DFT results

Crystal; Symmetry; System; Method; Remark; Result
Ag2HgSiSe3Te; Cm; -0.75% biaxial strain in the (001) plane; r2SCAN+SOC; -; calculated E_gap 0.27 eV
LaO9Sb5; Cm, no. 8; -; QSGW with the vertex; -; "vertex-corrected QSGW band gap 4.08 eV; minimum direct band gap from QSGW with vertex corrections 4.52 eV"
ordered Hf0.75Ti0.25Ir; Imm2, no. 44; -; GGA-PBEsol; without LO-TO splitting; highest phonon wavenumber at q = 0 (without LO–TO splitting) 240 1/cm
CrB-type PtTh; -; -; r²SCAN; -; "thorium 6d density of states at the Fermi energy per eV per thorium atom 0.65; thorium 5f density of states at the Fermi energy per eV per thorium atom 0.20; platinum 5d density of states at the Fermi energy per eV per platinum atom 0.10"